Simulation summary

With r2SCAN, we obtain for AuMgLaP2 (P3m1) an electron mass m* in the basal (ab) plane of 0.59 mₑ and an electron effective mass me* along the c direction of 0.38 mₑ.
Calculations on Tl3UPu2Te6 (C2/m) with r2SCAN+rVV10 yield a net magnetic moment μ of 0.00 Bohr magnetons per atom.
Calculations on a vacant O site (Va(O)) in Ge3Sb2O9 (P6_3/m) (site 6h at 0.26 0.19 0.25) with r2SCAN+rVV10 with HSE06 band edges (remark: From another starting structure this defect rearranged the whole cell, so a lower form exists, its energies are upper limits, and its levels may be wrong) yield an acceptor level (0/-) above Ev of 3.45 eV, an acceptor level (0/-) below Ec of 1.02 eV, a double acceptor level (-/2-) above Ev of 3.74 eV and a double acceptor level (-/2-) below Ec of 0.73 eV.
With r2SCAN, we obtain for ZnNiLa3 (C2/m) a 3d-projected electron count per Zn site in the occupied bands of 9.9 and an occupied Zn 3d band centre relative to EF of -6.99 eV.
With r2SCAN+rVV10, we obtain for FeCsP2S7 (C2) a maximum integrated spin magnetization within an atomic sphere of 3.78 μ_B.
Calculations on GaAl3Ir2Zr2 (Cm) (+1% biaxial strain in the (010) plane) with mBEEF yield a computed energy band gap of 0.00 eV.
Calculations on a neutral vacant Mn site (Va(Mn)) in Sn4MnMg (Fmmm) (24-atom cell) with LDA yield a DOS near EF (about ±0.4 eV) of 0.614 states/eV per atom, an electron spin polarization in an energy window around EF of -5.02 %, a net μ_spin per cell of 2.385 μ_B and a largest on-site spin moment of 2.534 μ_B.
With r2SCAN+rVV10, we obtain for the Ta5B6(010)/AlAs(110) interface a shortest interfacial contact distance of 2.01 Å.
With r2SCAN, we obtain for ordered Hg0.5Zn0.5S (P-4m2) an ω_max of 316 cm-1, a highest LO phonon frequency at Γ of 307 cm-1, a phonon band center of 178 cm-1, a ΘD from the first moment of the phonon DOS of 341 K, a widest gap in the phonon density of states of 44 cm-1 and an energy of zero-point lattice vibrations of 33.1 meV atom⁻¹.
With r2SCAN, we obtain for U3SrK4O12 (Im-3m) (remark: has imaginary modes; without LO-TO splitting) a highest phonon wavenumber at q = 0 (without LO–TO splitting) of 786 cm-1.
Calculations on BaCu3SbO5 (C2/m) with r2SCAN yield a crystal density of 5.90 g cm⁻³, an energy relative to competing phases of 69 meV atom⁻¹ and a cohesive energy Ec of 4.45 eV/atom.
With r2SCAN with HSE06 band edges, we obtain for a vacant O site (Va(O)) in Zr3SiO8 (I-42m) (site 8i at 0.2 0.2 0.42) an E_ZPL (hole capture, initial charge 0) of 3.57 eV, a lattice relaxation energy for hole capture by the 0 charge state of 1.54 eV, a mean phonon energy Eph for capture of a hole by the 0 charge state of 57 meV, a lower bound on the HR factor for hole capture at charge 0 of 27.0, a crossing-point barrier for nonradiative multiphonon hole capture by the center in charge state 0 of 0.67 eV and an emission peak energy for radiative hole capture in charge state 0 of 2.03 eV.
Calculations on Ra(NH3)2(BH4)2 (Pnc2) with r2SCAN+rVV10 yield a computed smallest same-k valence-to-conduction gap with SOC of 5.72 eV.
With r2SCAN, we obtain for In5MgBa6 (Cmmm) a second-order elastic constant C11 of 47.0 GPa, a second-order elastic constant C12 of 3.0 GPa, a second-order elastic constant C13 of 18.1 GPa, a second-order elastic constant C22 of 46.3 GPa, a second-order elastic constant C23 of 17.8 GPa and a second-order elastic constant C33 of 32.0 GPa.
Calculations on Ba4As2IBr (P2/m) with r2SCAN+rVV10 yield an avg. Bader vol. (Ba) of 30.5 Å³, an avg. Bader vol. (As) of 47.7 Å³, an avg. Bader vol. (I) of 54.0 Å³ and an avg. Bader vol. (Br) of 46.6 Å³.
Calculations on tetragonal FeSe with r2SCAN+rVV10 yield a crystal density of 5.33 g cm⁻³, an energy relative to competing phases of -26 meV atom⁻¹ and a cohesive energy Ec of 4.20 eV/atom. Experiment gives it a density of 6.7 g/cm³ (300 K) and a cohesive energy of 707 kJ/mol (heats of formation).
Calculations on a Mg atom occupying a La lattice site (Mg(La)) in LaSb3Te6 (P2_1/m) (in the growth that favours it most) with r2SCAN+rVV10 with HSE06 band edges yield a formation energy with the Fermi level at midgap of 0.53 eV.
With LDA, we obtain for Hf2ZrSe4Te2 (P3m1) (on the lattice of ZrPt2Se4Te2) a DOS near EF (about ±0.2 eV) of 0.249 states/eV per atom.
With r2SCAN+rVV10, we obtain for TlSbP2S6 (P2_1) an electron DOS effective mass of 1.8 mₑ, a conduction-band effective DOS at 300 K of 6.2e+19 cm^-3, a splitting between the lowest and second-lowest conduction bands of 0.01 eV, a hole effective mass of 1.9 mₑ, a hole density-of-states effective mass of 2.6 mₑ and a Nv at 300 K of 1.1e+20 cm^-3.
With HSE06, we obtain for Rb2KVF6 (C2/m) a computed energy band gap of 3.68 eV.
Calculations on the (001) surface of Ti2GeSi3 (Pmmn) with r2SCAN (remark: on the Ti side of (001), next to Ti) yield a ΔE‡_diss(H2O*, r²SCAN) of 0.67 eV, a H2O dissociated-state energy with the fragments next to each other (r2SCAN meta-GGA) of -1.41 eV and a H2O dissociation TS energy (r2SCAN) of -0.09 eV.
With r2SCAN, we obtain for VHfSi (P4/nmm) an avg. Bader vol. (Hf) of 15.0 Å³, an avg. Bader vol. (V) of 11.7 Å³ and an avg. Bader vol. (Si) of 20.8 Å³.
Calculations on Mg2NaKAs2 (P4mm) with optB88-vdW yield a mean atomic volume of 25.2 Å3/atom.
With HSE06, we obtain for Bi2La4N2S (C2/m) a computed band gap including spin-orbit coupling of 0.00 eV.